formula	space group	system	theory	electron band mass [m₀]
orthorhombic Ca3Sn2O7	Cmc21, no. 36	-	DFT-r2SCAN	0.46
rhombohedral KAg2AsBr6	R3, no. 146	-	r²SCAN+rVV10	0.92
Hf2Sn3S4Se6	P3m1	+1.5% biaxial strain in the (0001) plane	r²SCAN+D3(BJ)	0.55
monoclinic Mg2ScNpN4	P2/m, no. 10	-	DFT-r2SCAN	2.10
trigonal SnSeO	P31, no. 144	-	TASK	0.38
AgBiS2	I41/amd	-	DFT-r2SCAN	0.16
tetragonal MgSeO4	I-4, no. 82	-	MS0	0.68
C6H18I6N2Pb	P21/c	-	r²SCAN+rVV10	0.57
orthorhombic CsRbGeBrCl3	Imm2, no. 44	-	HISS	0.20
rhombohedral Pb3SnMgTe5	R3m, no. 160	-	vdW-DF2	0.15
Li2LaCeO2Se2	P4mm	-	DFT-r2SCAN	6.70
CsNbO(SO4)2	Pnma	-	DFT-r2SCAN	1.80
M'-LuTaO4	P2/c, no. 13	+1.5% biaxial strain in (010), no Poisson relaxation	DFT-r2SCAN	2.13
Mg2HgZn3Se6	P3m1	-	r²SCAN+rVV10	0.12
monoclinic BaCdP4O12	P21/c, no. 14	-	DFT-r2SCAN	0.57
rhombohedral Rb3Tl3MgBr8	R-3m, no. 166	-	r²SCAN+rVV10	0.54
tetragonal Pb4CdTe5	I4/mmm, no. 139	-	r²SCAN+rVV10	0.18
rhombohedral BaSrBe2Cl8	R-3, no. 148	-	r²SCAN+rVV10	0.94
triclinic Ag2CdSnTe2SSe	P1, no. 1	-	TASK	0.12
triclinic C6H18N4O7S2	P-1, no. 2	-	r²SCAN+rVV10	10.00
tetragonal Na4PoS	I41/amd, no. 141	-	r²SCAN+rVV10	0.23
PtAt2Br2	Cmmm	-	r²SCAN+rVV10	0.30
hexagonal KGe3TaO9	P-6c2, no. 188	-	DFT-r2SCAN	0.62
monoclinic EuTiO3Br	C2/m, no. 12	-	DFT-r2SCAN	6.00